ZrGeTeSe3 [No. 36]; r2SCAN+rVV10; smallest selenium–selenium separation d_min 2.36 Å; shortest Ge–Se distance 2.50 Å; shortest Ge–Te distance 2.67 Å; shortest Zr–Se distance 2.74 Å
Tl3LaNp2Se6 [No. 12]; r2SCAN+rVV10; shortest Np–Se distance 2.94 Å; shortest La–Se distance 3.00 Å; shortest Tl–Se distance 3.29 Å
La3Pd2PtIn3 [No. 189]; DFT-r2SCAN; shortest Pt–In distance 2.83 Å; shortest Pd–In distance 2.98 Å; shortest La–Pd distance 3.14 Å
Ra2ZnGe2O7 [No. 113]; DFT-r2SCAN; shortest Ge–O distance 1.72 Å; shortest Zn–O distance 1.98 Å; shortest Ra–O distance 2.72 Å
Hf2NiRuSb2 [No. 122]; DFT-r2SCAN; shortest Ni–Sb distance 2.66 Å; shortest Hf–Ni distance 2.67 Å; shortest Hf–Ru distance 2.68 Å
PbBi2O4 [No. 12]; r2SCAN+rVV10; shortest Bi–O distance 2.04 Å; shortest Pb–O distance 2.36 Å
K3Sr2NpO6 [No. 12]; DFT-r2SCAN; shortest Np–O distance 2.17 Å; shortest Sr–O distance 2.53 Å; shortest K–O distance 2.72 Å
NaAg3Cl6 [No. 65]; r2SCAN+rVV10; shortest Ag–Cl distance 2.38 Å; shortest Na–Cl distance 2.91 Å
CsV3[BP2O8(OH)2]2·2H2O [No. 12]; r2SCAN+U; shortest H–O distance 0.98 Å; shortest B–O distance 1.47 Å; shortest P–O distance 1.52 Å; shortest V–O distance 1.98 Å; shortest Cs–O distance 3.22 Å
Y2C2F [No. 15]; DFT-r2SCAN; smallest carbon–carbon separation d_min 1.38 Å; shortest Y–C distance 2.30 Å; shortest Y–F distance 2.43 Å
YNiNpO6 [No. 163]; r2SCAN+U; shortest Np–O distance 2.01 Å; shortest Ni–O distance 2.06 Å; shortest Y–O distance 2.28 Å
Na2Nb2(P2O7)3 [No. 176]; DFT-r2SCAN; shortest P–O distance 1.47 Å; shortest Nb–O distance 1.96 Å; shortest Na–O distance 2.34 Å
Sr2MgZn2 [Immm]; DFT-r2SCAN; smallest zinc–zinc separation d_min 2.61 Å; shortest Mg–Zn distance 3.03 Å; shortest Sr–Zn distance 3.34 Å
Y3IrGa3 [No. 12]; DFT-r2SCAN; shortest Ir–Ga distance 2.49 Å; smallest gallium–gallium separation d_min 2.58 Å; shortest Y–Ga distance 2.98 Å
KHg(CN)2I [No. 63]; r2SCAN+rVV10; shortest C–N distance 1.16 Å; shortest Hg–C distance 2.04 Å; shortest K–N distance 2.92 Å; shortest Hg–I distance 3.35 Å
Na2Cu7O2(SeO3)4Cl4 [No. 2]; r2SCAN+U; shortest Se–O distance 1.68 Å; shortest Cu–O distance 1.91 Å; shortest Na–O distance 2.27 Å; shortest Cu–Cl distance 2.29 Å
CsLiGeSe3 [C2/m]; r2SCAN+rVV10; shortest Ge–Se distance 2.25 Å; shortest Li–Se distance 2.57 Å; shortest Cs–Se distance 3.64 Å
Na2NiF5 [No. 15]; r2SCAN+U; shortest Ni–F distance 1.81 Å; shortest Na–F distance 2.21 Å
Sc2Zn2Sn [P4/mbm]; DFT-r2SCAN; smallest zinc–zinc separation d_min 2.41 Å; shortest Zn–Sn distance 2.69 Å; shortest Sc–Zn distance 2.89 Å
BaAu2Ge2 [No. 129]; DFT-r2SCAN; shortest Au–Ge distance 2.66 Å; shortest Ba–Au distance 3.52 Å
NiCr3(SO4)6 [R3]; r2SCAN+U; shortest S–O distance 1.45 Å; shortest Cr–O distance 1.93 Å; shortest Ni–O distance 2.03 Å
FrZnVF6 [Imma]; r2SCAN+U; shortest V–F distance 1.91 Å; shortest Zn–F distance 1.97 Å; shortest Fr–F distance 3.15 Å
Ca5Ge2Si [No. 140]; DFT-r2SCAN; smallest germanium–germanium separation d_min 2.55 Å; shortest Ca–Ge distance 3.02 Å; shortest Ca–Si distance 3.26 Å
Zr5Mo [No. 12]; DFT-r2SCAN; shortest Zr–Mo distance 2.79 Å; smallest zirconium–zirconium separation d_min 3.06 Å